DFT results

GGA-PBEsol gives InGaAl2N4 (space group P-42m) a unit cell volume of 94.60 Å³ and a number of formula units Z of 1.
r2SCAN meta-GGA gives LaEuH$_5$ (space group I4$_1$md, no. 109) a unit cell volume (Z = 4) of 348.0 Å³.
r2SCAN+rVV10 predicts that AlNF (space group C2/m, no. 12) has a unit cell volume (12 atoms) of 242.5 Å³ and a volume per atom of 20.21 Å³.
GGA-PBEsol gives In$_3$P$_2$As (space group P3m1, no. 156) a unit cell volume (Z = 1) of 157.9 Å³ and a volume per atom of 26.31 Å³.
PET-OMAD-S (machine-learned potential) gives In4MgS3 (space group P2/c) a unit cell volume of 373.1 Å³, a number of atoms in the cell of 16 and a volume per atom of 23.32 Å³.
r2SCAN meta-GGA predicts that MgAl$_2$Si$_2$ (space group P$\bar{3}$m1, no. 164) has a unit cell volume of 95.38 Å³, a number of atoms in the cell of 5 and a volume per atom of 19.08 Å³.
r2SCAN meta-GGA gives BaZnS$_2$ (space group P4$_2$/m, no. 84) a unit cell volume (Z = 2) of 256.6 Å³.
r2SCAN+U gives SrMgMnO$_3$ (space group Imm2, no. 44) a unit cell volume (12 atoms) of 152.3 Å³.